Computed values

Y-Au-Zn compound Y₃Au₃Zn₈ (C2/m, monoclinic) by DFT (r2SCAN) => unit-cell volume 506.5 Å³, number of formula units Z 2
TaWGeSi₃ (P4mm, tetragonal) by BEEF-vdW => unit-cell volume (6 atoms) 87.47 Å³
Ir-Au compound Ir₃Au₂ (R-3m, rhombohedral) by DFT (r2SCAN) => unit cell volume (hexagonal axes) 231.3 Å³, number of formula units Z 3
AlGaSb2 (P3m1) by PET-OMAD-S (machine-learned potential) => unit-cell volume (4 atoms) 115.3 Å³, volume per atom 28.82 Å³